Simulation summary

At the r2SCAN+rVV10 level, half-Heusler LiMgBi shows a unit cell volume (Z = 4) of 307.7 Å³.
According to DFT-LDA, SnBiSbSe4 in R3m has a conventional cell volume (hexagonal axes) of 558.1 Å³ and a number of atoms in the cell of 21.
At the GFN1-xTB (tight binding) level, ZrTi2SnS8 in C2/m (remark: doubtful: it relaxed to a cell whose proportions differ from the given one's by over 8%) shows a unit cell volume of 432.4 Å³ and a number of formula units Z of 2.
According to DFT (PBE), Ru6PtNiSi4 in Pm has a conventional cell volume (Z = 1) of 158.4 Å³.
According to r2SCAN meta-GGA, TiCu2Ga in Fm-3m has a cell volume of 212.0 Å³ and a number of atoms in the cell of 16.
According to r2SCAN meta-GGA, rocksalt NbC has a unit cell volume (8 atoms) of 90.03 Å³.
At the PET-OMat-S (machine-learned potential) level, Ge2SiC in P-4m2 shows a volume of the conventional unit cell (4 atoms) of 67.10 Å³.
At the rSCAN level, fluorite-type HgF2 shows a cell volume V (Z = 4) of 171.3 Å³.